A fluorine atom occupying an oxygen lattice site in lithium scandium oxide [I41/amd, No. 141] was studied in r²SCAN with HSE06 band edges (remark: further charges may be stable), where its zero phonon line (hole capture at charge 0) equals 5.34 eV, its relaxation energy (hole capture at charge 0) equals 0.89 eV, its mean phonon energy (hole capture at charge 0) equals 68 meV, its lower bound on the Huang Rhys factor (hole capture at charge 0) equals 13.1, its classical barrier to nonradiative capture (hole capture at charge 0) equals 5.57 eV and its emission peak if radiative (hole capture at charge 0) equals 4.45 eV.
A calcium atom occupying an yttrium lattice site in yttrium(III) fluoride [P-3c1, No. 165] was studied in r²SCAN with HSE06 band edges (remark: further charges may be stable), where its zero phonon line (electron capture at charge 0) equals 7.95 eV, its relaxation energy (electron capture at charge 0) equals 2.93 eV, its mean phonon energy (electron capture at charge 0) equals 52 meV, its lower bound on the Huang Rhys factor (electron capture at charge 0) equals 56.5, its classical barrier to nonradiative capture (electron capture at charge 0) equals 2.15 eV and its emission peak if radiative (electron capture at charge 0) equals 5.02 eV.